Computed values

1. BiAsS3 (Pnma): DFT-r2SCAN magnetic moment 0.0 μB/atom
2. K3TiCl6 (P21/c): r2SCAN+U+rVV10 electron density-of-states effective mass 8.5 mₑ, effective density of states at the conduction band edge at room temperature 6.2e+20 cm^-3, splitting between the lowest CB and the next like-spin CB 0.00 eV, separation between the spin-up and spin-down conduction band minima 0.61 eV, mh* 25 mₑ, m*_DOS,h 7.9 mₑ